Simulation summary

formula & space group & system & functional & remark & ΔE$_{f}$ [eV per atom] & experiment \\
\hline
ZrAgSn & P63mc & - & MACE-MPA-0 (machine-learned potential) & - & -0.3 & - \\
ThNiIn & P$\bar{6}$2m, no. 189 & - & DFT (r2SCAN) & - & -0.5 & - \\
TiCrGaC & P$\bar{3}$m1, no. 164 & - & DFT (r2SCAN) & - & -0.5 & - \\
YZrIn$_{2}$ & P4/mmm, no. 123 & - & DFT (r2SCAN) & - & -0.5 & - \\
MnFeB & C2/m, no. 12 & - & DFT (r2SCAN) & - & -0.2 & - \\
Mo2S & P4/nmm & - & DFT (r2SCAN) & - & -0.2 & - \\
TaCl$_{3}$ (tantalum trichloride) & C2/m, no. 12 & - & r²SCAN+rVV10 & - & -1.5 & TaCl3 (cubic): formation enthalpy = -552.3 kJ/mol (298 K) \\
Na2Ca2(CO3)3 & Amm2 & - & DFT (r2SCAN) & - & -2.2 & - \\
Fe$_{5}$Ni$_{6}$Ga & C2/m, no. 12 & - & DFT (r2SCAN) & - & -0.1 & - \\
LuScH2Br4 & P-6m2, hexagonal & 1/1 superlattice & PET-OMAD-S+D3(BJ) (machine-learned potential) & - & -1.6 & - \\
CaRuPdIn & F$\bar{4}$3m, no. 216 & - & MS2 & doubtful: it includes the strain energy of another functional's geometry & -0.1 & - \\
AgV$_{2}$Ga$_{4}$ & I4/mmm, no. 139 & - & r²SCAN+rVV10 & - & -0.1 & - \\
TiNb$_{3}$ & Fm$\bar{3}$m, no. 225 & - & hybrid DFT (HSE06) & doubtful: it includes the strain energy of another functional's geometry & 0.1 & - \\
CrCl$_{2}$ (chromous chloride) & Pnnm, no. 58 & - & DFT (r2SCAN) & - & -1.4 & formation enthalpy = -1.366 eV/atom (orthorhombic, 298 K) \\
Hf2ZrTiN4 & R-3m & - & DFT (r2SCAN) & - & -1.9 & - \\
RhTeBr & P3m1, no. 156 & - & DFT (r2SCAN) & doubtful: it includes the strain energy of another functional's geometry & -0.6 & - \\